{"compound": "monoclinic Ba4Si2Te7S", "space_group": "Pm", "method": "PET-OMat-S (machine-learned potential)", "unit-cell volume [Å³]": 542.2, "number of formula units Z": 1}